Calculated properties

PBEsol+DMFT at 600 K with a fixed double counting predicts that GaCo4Fe3 (P4/mmm, #123) (double counting: fixed, bands: pbesol, kelvin: 600) has a magnetic-ion PDOS normalized to the total DOS at the poorer DMFT gap edge (0 when the gap is absent or determined by a wide band) of 0.00 % and a mean persistent Fe moment (DMFT) of 2.42 μ_B. PBEsol+DMFT at 1200 K predicts that NbNiSr2O6 (I4/m, #87) (double counting: following, bands: pbesol, kelvin: 1200) has a magnetic-ion PDOS normalized to the total DOS at the poorer DMFT gap edge (0 when the gap is absent or determined by a wide band) of 0.00 %. PBEsol+DMFT at 600 K with a fixed double counting predicts that BeMn6Nb6Si3As2 (P3, #143) (double counting: fixed, bands: pbesol, kelvin: 600) has a magnetic-ion PDOS normalized to the total DOS at the poorer DMFT gap edge (0 when the gap is absent or determined by a wide band) of 0.00 %. PBEsol+DMFT at 600 K with J = 0.1 eV gives cubic perovskite MoBaO3 (j: 0.1, double counting: following, bands: pbesol, kelvin: 600) a magnetic-ion PDOS normalized to the total DOS at the poorer DMFT gap edge (0 when the gap is absent or determined by a wide band) of 0.00 %. PBEsol+DMFT at 600 K gives RuO2H (Pmn21, #31) (double counting: following, bands: pbesol, kelvin: 600) a magnetic-ion PDOS normalized to the total DOS at the poorer DMFT gap edge (0 when the gap is absent or determined by a wide band) of 0.00 % and a Z_DMFT of 0.58. PBEsol+DMFT at 600 K with U = 4 eV and a fixed double counting predicts that Ta2FeB2 (P4/mbm) (u: 4.0, double counting: fixed, bands: pbesol, kelvin: 600) has a magnetic-ion PDOS normalized to the total DOS at the poorer DMFT gap edge (0 when the gap is absent or determined by a wide band) of 0.00 %. PBEsol+DMFT at 600 K with a fixed double counting gives η-Mn3N2 (I4/mmm) a magnetic-ion PDOS normalized to the total DOS at the poorer DMFT gap edge (0 when the gap is absent or determined by a wide band) of 0.00 %. r2SCAN+DMFT at 600 K with J = 0 eV and a fixed double counting gives Y2Ru (I4/mcm) (j: 0.0, double counting: fixed, bands: r2scan, kelvin: 600) a magnetic-ion PDOS normalized to the total DOS at the poorer DMFT gap edge (0 when the gap is absent or determined by a wide band) of 0.00 %.